DFT results

Ni4MoO5 (I4/m) by r²SCAN+U -> total spin moment 0.00 μB/formula unit
Cr2ZrTi2CP4 (Imm2, No. 44) by MS-PBEl (remark: another spin order may be lower) -> total spin moment 5.82 μB/formula unit
ScAsS (P4/nmm, No. 129) by r²SCAN+rVV10 -> total spin moment 0.00 μB/formula unit
YFe2Cu5Al5 (Cm, No. 8) by PBE -> total spin moment 0.00 μB/formula unit
Sr2FeO3H (Immm, No. 71) by HSE12s (remark: another spin order may be lower) -> total spin moment 5.00 μB/formula unit
HoS2 (P4/nmm, No. 129) by r2SCAN (remark: 4f moments left out) -> total spin moment 0.00 μB/formula unit
W2Mo4CoRu3 (Amm2, No. 38) by r²SCAN+rVV10 (remark: another spin order may be lower) -> total spin moment 2.87 μB/formula unit
ThFe5Al7 (Imm2) by r2SCAN -> total spin moment 0.00 μB/formula unit